DFT results

Sr2ZnMoO6 (C2/m) | r2SCAN shifted to the HSE06 gap | b-axis refractive index at 589 nm: 2.29 | real part of the refractive index at 589 nm with the electric field 5° off the a axis: 2.30 | principal refractive index at 589 nm (axis nearly normal to the ab plane): 2.31
SrNb2O6 (P-31m) | r2SCAN shifted to the HSE06 gap | n_o(589 nm): 2.13 | index of refraction along c at a wavelength of 589 nm: 1.98
CsBiVCl6 (P312) | r2SCAN+U+rVV10 shifted to the HSE06 gap | n_o(589 nm): 1.85 | index of refraction along c at a wavelength of 589 nm: 1.80
BaMn3Fe3O11 (Cmcm) | r2SCAN+U shifted to the HSE06 gap | refractive index along the a axis at 589 nm: 2.64 | b-axis refractive index at 589 nm: 2.67 | index of refraction along c at a wavelength of 589 nm: 2.49